formula & symmetry & method & remark & result \\
\hline
Y$_{3}$PdPt$_{2}$In$_{3}$ & No. 189 & DFT (r2SCAN) & metallic, and in good metals electrons carry most of the heat & electronic thermal conductivity LσT at room temperature (Wiedemann–Franz) 18 W m-1 K-1; Pugh's ratio B/G 2.72; v$_{l}$ 4.07 km/s; shear sound velocity 2.02 km/s; mean sound velocity v$_{m}$ 2.27 km/s; Debye temperature 243 K; theoretical minimum κ$_{L}$ 0.58 W m-1 K-1 \\
WRu3Si2 & P4/mmm & DFT (r2SCAN) & metallic, and in good metals electrons carry most of the heat & electronic contribution to the thermal conductivity (WF law, PBEsol, 300 K) 47 W m-1 K-1; Pugh's ratio B/G 2.11; v$_{l}$ 6.56 km/s; shear sound velocity 3.54 km/s; mean sound velocity v$_{m}$ 3.95 km/s; Debye temperature 499 K; theoretical minimum κ$_{L}$ 1.4 W m-1 K-1 \\
In$_{5}$Sn & No. 12 & DFT (r2SCAN) & metallic, and in good metals electrons carry most of the heat & electronic contribution to the thermal conductivity (WF law, PBEsol, 300 K) 51 W m-1 K-1; Pugh's ratio B/G 3.66; v$_{l}$ 2.85 km/s; shear sound velocity 1.27 km/s; mean sound velocity v$_{m}$ 1.44 km/s; Debye temperature 143 K; theoretical minimum κ$_{L}$ 0.33 W m-1 K-1 \\
β-divanadium nitride & No. 162 & DFT (r2SCAN) & metallic, and in good metals electrons carry most of the heat & electronic thermal conductivity LσT at room temperature (Wiedemann–Franz) 20 W m-1 K-1; Pugh's ratio B/G 1.90; v$_{l}$ 8.87 km/s; shear sound velocity 4.93 km/s; mean sound velocity v$_{m}$ 5.49 km/s; Debye temperature 750 K; theoretical minimum κ$_{L}$ 2.2 W m-1 K-1 \\